Calculated properties

Th3P4-type Th₃As₄ was studied in r2SCAN+rVV10, where its quadrupole coupling size (As) equals 8.05 MHz and its highest NQR line (As) equals 4.03 MHz.
Within DFT (r2SCAN), Ca₄Ga₂N in I4₁/amd is found to have a quadrupole coupling size (N) of 0.118 MHz and a highest NQR line (N) of 0.089 MHz.
Zn4B6O12Te in I-43m was studied in DFT (r2SCAN), where its quadrupole coupling size (B) equals 0.136 MHz, its highest NQR line (B) equals 0.068 MHz, its field gradient Vzz (O) equals -9.69 ×10²¹ V/m², its field gradient's asymmetry (O) equals 0.89, its quadrupole coupling size (O) equals 6.00 MHz and its highest NQR line (O) equals 1.62 MHz.
Within DFT (r2SCAN), LiSr₃As₂H in Pnma is found to have a quadrupole coupling size (H) of 0.0017 MHz and a highest NQR line (H) of 0.0013 MHz.
Within r2SCAN+rVV10, C14H11Cl2NO in Cc is found to have a quadrupole coupling size (N) of 3.46 MHz and a highest NQR line (N) of 2.91 MHz.
LaHfRh in P4/nmm was studied in DFT (r2SCAN), where its quadrupole coupling size (Hf) equals 1340 MHz, its highest NQR line (Hf) equals 287 MHz, its field gradient Vzz (Rh) equals 5.84 ×10²¹ V/m² and its field gradient's asymmetry (Rh) equals 0.00.
Within DFT (r2SCAN), barium metavanadate in C2/m is found to have a quadrupole coupling size (V) of 6.70 MHz and a highest NQR line (V) of 1.43 MHz.
Within DFT (r2SCAN), Nb2Rh3In2 in R-3m is found to have a quadrupole coupling size (In) of 77.0 MHz and a highest NQR line (In) of 12.8 MHz.
ZrV in P4/nmm was studied in DFT (r2SCAN), where its quadrupole coupling size (V) equals 1.53 MHz and its highest NQR line (V) equals 0.327 MHz.
Within r2SCAN+U, ordered K₀.₅Na₀.₅CeBr₄ in P2/m is found to have a quadrupole coupling size (Na) of 1.88 MHz and a highest NQR line (Na) of 0.950 MHz.
Within DFT (r2SCAN), marcasite cobalt disulfide is found to have a quadrupole coupling size (S) of 29.2 MHz and a highest NQR line (S) of 14.7 MHz.
Within r2SCAN+rVV10, CaGeS2 in P21/m is found to have a quadrupole coupling size (Ge) of 35.0 MHz and a highest NQR line (Ge) of 5.78 MHz.
Cu₂BeGeSe₄ in I4̄2m was studied in DFT (r2SCAN), where its quadrupole coupling size (Be) equals 0.068 MHz, its highest NQR line (Be) equals 0.034 MHz, its field gradient Vzz (Ge) equals 2.17 ×10²¹ V/m², its field gradient's asymmetry (Ge) equals 0.00, its quadrupole coupling size (Ge) equals 10.3 MHz and its highest NQR line (Ge) equals 1.71 MHz.
Within DFT (r2SCAN), TaPtCu in Imm2 is found to have a quadrupole coupling size (Ta) of 132 MHz, a highest NQR line (Ta) of 25.7 MHz, a field gradient Vzz (Cu) of 1.13 ×10²¹ V/m² and a field gradient's asymmetry (Cu) of 0.63.
Co₃CrN₄ in I4̄2m was studied in DFT (r2SCAN), where its quadrupole coupling size (N) equals 0.746 MHz and its highest NQR line (N) equals 0.559 MHz.
wurtzite LaN in P63mc was studied in DFT (r2SCAN), where its quadrupole coupling size (N) equals 0.284 MHz and its highest NQR line (N) equals 0.213 MHz.
Within DFT (r2SCAN), ZrTaOs in Imma is found to have a quadrupole coupling size (Ta) of 1154 MHz and a highest NQR line (Ta) of 226 MHz.
NiV₂Te₂O₁₀ in P1̄ was studied in r2SCAN+U, where its quadrupole coupling size (V) equals 6.15 MHz, its highest NQR line (V) equals 1.25 MHz, its field gradient Vzz (Te) equals -47.5 ×10²¹ V/m² and its field gradient's asymmetry (Te) equals 0.29.
Within DFT (r2SCAN), Ca2ZrIr4Ga3 in P-4m2 is found to have a quadrupole coupling size (Zr) of 20.8 MHz and a highest NQR line (Zr) of 6.23 MHz.
CrOF in Cmcm was studied in r2SCAN+U+rVV10, where its quadrupole coupling size (O) equals 1.21 MHz, its highest NQR line (O) equals 0.330 MHz, its field gradient Vzz (F) equals -7.14 ×10²¹ V/m² and its field gradient's asymmetry (F) equals 0.91.
VO2Te in C2/m was studied in r2SCAN+U+rVV10, where its quadrupole coupling size (O) equals 1.14 MHz, its highest NQR line (O) equals 0.332 MHz, its field gradient Vzz (Te) equals -66.1 ×10²¹ V/m² and its field gradient's asymmetry (Te) equals 0.11.
Sr₂RuIrSi₂ in P4̄m2 was studied in DFT (r2SCAN), where its quadrupole coupling size (Ru) equals 64.7 MHz, its highest NQR line (Ru) equals 19.4 MHz, its field gradient Vzz (Si) equals 1.55 ×10²¹ V/m² and its field gradient's asymmetry (Si) equals 0.37.
Within r2SCAN+rVV10, Ni₃MnSe₈ in R3̄m is found to have a quadrupole coupling size (Mn) of 9.49 MHz and a highest NQR line (Mn) of 2.84 MHz.
Cs8SI3Cl3 in R-3m was studied in r2SCAN+rVV10, where its quadrupole coupling size (I) equals 67.7 MHz, its highest NQR line (I) equals 20.3 MHz, its field gradient Vzz (Cl) equals -0.34 ×10²¹ V/m², its field gradient's asymmetry (Cl) equals 1, its quadrupole coupling size (Cl) equals 0.679 MHz and its highest NQR line (Cl) equals 0.392 MHz.
LaPd₃Ge₂ in P6₃/mmc was studied in DFT (r2SCAN), where its quadrupole coupling size (Ge) equals 9.51 MHz and its highest NQR line (Ge) equals 1.58 MHz.
Within DFT (r2SCAN), LaCeZn₂As₂O₂ in P4mm is found to have a quadrupole coupling size (Zn) of 2.34 MHz, a highest NQR line (Zn) of 0.653 MHz, a field gradient Vzz (O) of 0.40 ×10²¹ V/m², a field gradient's asymmetry (O) of 0.23, a quadrupole coupling size (O) of 0.251 MHz and a highest NQR line (O) of 0.074 MHz.
Sr₂CaMoO₆ in P2₁/c was studied in DFT (r2SCAN), where its quadrupole coupling size (Ca) equals 0.537 MHz, its highest NQR line (Ca) equals 0.109 MHz, its field gradient Vzz (Mo) equals -1.23 ×10²¹ V/m², its field gradient's asymmetry (Mo) equals 0.96, its quadrupole coupling size (Mo) equals 0.656 MHz and its highest NQR line (Mo) equals 0.175 MHz.
Within DFT (r2SCAN), Ce₃MgAlS₇ in P6₃ is found to have a quadrupole coupling size (Al) of 1.20 MHz and a highest NQR line (Al) of 0.359 MHz.